Computed values

Mn2CoInN (space group P4/mmm) by PBEsol => lattice constant a 3.783 Å, lattice constant c 3.918 Å, density 8.813 g/cm³, mean distance to the nearest neighbour 2.062 Å, shortest distance from Mn to its first shell of neighbours 1.892 Å, longest distance from Mn to its first shell of neighbours 1.892 Å
TlPbTeCl (space group No. 160) by PBEsol (remark: without LO-TO splitting) => highest zone-center phonon 128 cm-1
In2UI8 (space group No. 12) by r2SCAN+rVV10 => sizes of spin moments (with spin-orbit coupling, U) 1.98 μB
TiN on InAlAs2(110) by r2SCAN with HSE06 band edges (remark: this method failed a lab check: a barrier's change between two contacts on one III–V crystal; this method failed a lab check: a barrier's change between two nitrides or other such compounds on Si or Ge) => electron barrier 0.356 eV, hole barrier 1.00 eV
Ba2Au4AlSi3 (space group No. 115) by r²SCAN => permittivity at 633 nm (ε1) -2.9, permittivity at 633 nm (ε2) 16
Sr2LuWO6 (space group C2/m) by HSE06 => sizes of the largest moments within atomic spheres (W) 0.41 μB
AgAuZnSiSe4 (space group I-4) by PET-MAD-S 1.6+D3(BJ) (machine-learned potential) => lowest optical phonon at the zone centre (negative if imaginary) -35.81 cm⁻¹
C3H7NO2 (space group No. 2) by HSE06+D3 (remark: doubtful: two programs disagree under rVV10) => hole mass (harmonic mean over directions) 6.998 m_e
Gd2InGe2 (space group No. 127) by r²SCAN => magnetic moment 0.00 μB/atom
Sr2Pd6AuSb (space group No. 12) by r²SCAN => resistivity times mean free path along worst axis 33.2 ×10⁻¹⁶ Ω m²
CsKCdF4 (space group I4mm) by r²SCAN => electron effective mass 0.53 m_e
SrTeS2 (space group No. 15), n-type carriers by HSE06+SOC => Seebeck coefficient at 300 K (doping 1e+18 per cm³) -442 μV/K, Seebeck coefficient at 300 K (doping 1e+19 per cm³) -247 μV/K, Seebeck coefficient at 300 K (doping 1e+20 per cm³) -94 μV/K, Seebeck coefficient at 300 K (doping 1e+21 per cm³) -47 μV/K
Na2Mn2CrS6 (space group No. 12) by r²SCAN => nearest neighbours (Mn–S) 2.37 Å, nearest neighbours (Cr–S) 2.40 Å, nearest neighbours (Na–S) 2.83 Å
Pt2Te3 (space group No. 166) by LDA => density of states within about 0.4 eV of the Fermi level 0.313 states/eV per atom
WRh3Ga2 (space group No. 123) by r²SCAN => field gradient Vzz (W) 7.99 ×10²¹ V/m², field gradient's asymmetry (W) 0.00, field gradient Vzz (Ga) -1.85 ×10²¹ V/m², field gradient's asymmetry (Ga) 0.00, quadrupole coupling size (Ga) 7.67 MHz, highest NQR line (Ga) 3.83 MHz
Sc8CoCu2 (space group C2/m), (010) surface, ending in Sc8CoCu2 over Sc8CoCu2 by r²SCAN => tensile surface stress averaged over directions 1.2 N/m
FeRhIr6 (space group No. 123) by r²SCAN => mean Bader basin volume (Fe) 9.1 Å³, mean Bader basin volume (Rh) 12.6 Å³, mean Bader basin volume (Ir) 15.0 Å³
ZrTaSnS6 (space group No. 8), -1% biaxial strain in the (001) plane by rev-vdW-DF2 => volume 21.5 Å³/atom
Sr2B2O5 (100) (P2_1/c) on top of CaZnF4 (101) (I4_1/a) by r2SCAN+rVV10 => work of separation 1.40 J/m², shortest distance across 2.32 Å, interface dipole -0.21 eV
Ce3(BO3)2Cl3 (space group No. 176) by r2SCAN+U => elastic constant (C11) 147 GPa, elastic constant (C12) 38.8 GPa, elastic constant (C13) 31.0 GPa, elastic constant (C33) 111 GPa, elastic constant (C44) 8.9 GPa
ZnTe0.5625S0.4375/GaAs heterostructure, pseudomorphic on GaAs(110) by HSE06+SOC => hole barrier from the first layer into the second -0.323 eV, calculated first layer's gap 2.04 eV, calculated second layer's gap 1.30 eV
Pt2Ag3Au3 (space group No. 71) by r²SCAN => formation energy -0.04 eV/atom
MgCoSnO4 (space group Imma) by r2SCAN+U => electron mass (along b) 0.31 m_e, electron mass (along c) 0.34 m_e, electron mass (along a) 0.37 m_e
Eu(SeO3)Br (space group Pnma) by r2SCAN shifted to the HSE06 gap => refractive index at long wavelengths 1.98, electronic permittivity 3.90, refractive index at 589 nm 2.42, birefringence at long wavelengths 0.211, birefringence at 589 nm 0.469, onset of direct absorption at 1 per μm 2.27 eV